Formula; Symmetry; System; Functional; Remark; Result
rhombohedral V4Cr11O24; No. 146; -; DFT-HSE06; -; average volume per atom 9.8 Å^3/atom
tetragonal W5MnSi2; No. 115; -; PBEsol+DMFT; -; "largest lasting magnetic moment of any d shell in the paramagnetic regime 0.472 μ_B; largest equal-time local magnetic moment of any d shell 2.039 μ_B; quasi-particle mass in units of the bare band mass 1.203"
tetragonal MoW2; No. 139; -; DFT-r2SCAN; -; "Im ε_inter at ħω = 0.5 eV 20; Im ε_inter at ħω = 0.75 eV 25; Im ε_inter at ħω = 1 eV 21; Im ε_inter at ħω = 1.25 eV 17; Im ε_inter at ħω = 1.5 eV 19; Im ε_inter at ħω = 2 eV 28"
diamond cubic silicon; -; complex of a Cr interstitial defect and a substitutional C atom; DFT-HSE06; -; "(1+/0) defect level above the top of the valence band 0.60 eV; (1+/0) defect level below the bottom of the conduction band 0.54 eV"
trigonal PtSnTaS6; No. 156; -; rev-vdW-DF2; -; average volume per atom 20.4 Å^3/atom
orthorhombic TlKSSe; No. 24; -; BLYP; doubtful: it relaxed to a cell whose proportions differ from the given one's by over 8%; effective mass of electrons 0.40 mₑ
monoclinic FeTl3I5; No. 11; -; r2SCAN+U+rVV10; the magnetic order is undecided; net magnetic moment μ 0.15 μB per atom
Ag2MgTiS4; I-4; -; DFT-r2SCAN; -; "energy above the hull (EAH) 27 meV per atom; E_coh 3.99 eV per atom; ρ_calc 3.80 g/cc"